{"formula": "cubic yttrium silver palladium oxide YAg3Pd4O12", "sg": "#204", "xc": "DFT (r2SCAN)", "per-atom electron population of the occupied Ag(4d) states": 9.3, "DOS-weighted average of E − E_F over occupied Ag 4d states [eV]": -4.30, "per-atom electron population of the occupied Y(4d) states": 1.0, "DOS-weighted average of E − E_F over occupied Y 4d states [eV]": -4.06, "per-atom electron population of the occupied Pd(4d) states": 8.0, "DOS-weighted average of E − E_F over occupied Pd 4d states [eV]": -4.05}
{"formula": "triclinic C8H18Cl4Si2", "sg": "#2", "xc": "r2SCAN+rVV10", "per-atom electron population of the occupied Si(3p) states": 2.1, "per-atom electron population of the occupied C(2p) states": 3.3, "per-atom electron population of the occupied H(1s) states": 0.8, "VBM-referenced center of mass of the occupied H 1s partial DOS [eV]": -4.98, "per-atom electron population of the occupied Cl(3p) states": 5.4, "VBM-referenced center of mass of the occupied Cl 3p partial DOS [eV]": -2.70}
{"formula": "orthorhombic Zr3As2P", "sg": "#71", "xc": "DFT (r2SCAN)", "per-atom electron population of the occupied Zr(4d) states": 3.1, "DOS-weighted average of E − E_F over occupied Zr 4d states [eV]": -3.37, "per-atom electron population of the occupied As(4s) states": 1.5, "DOS-weighted average of E − E_F over occupied As 4s states [eV]": -11.85, "per-atom electron population of the occupied As(4p) states": 3.8, "DOS-weighted average of E − E_F over occupied As 4p states [eV]": -3.87}
{"formula": "hexagonal Hf4ZnC2P", "sg": "#187", "xc": "DFT (r2SCAN)", "per-atom electron population of the occupied Hf(5d) states": 3.0, "per-atom electron population of the occupied Zn(3d) states": 9.9, "DOS-weighted average of E − E_F over occupied Zn 3d states [eV]": -6.90, "per-atom electron population of the occupied C(2p) states": 3.4, "DOS-weighted average of E − E_F over occupied C 2p states [eV]": -3.38, "per-atom electron population of the occupied P(3p) states": 3.8}